formula  symmetry  theory  unit cell volume (Z = 2) [Å³]
Br$_4$Ga$_2$Pb  No. 65  r2SCAN+rVV10  467.3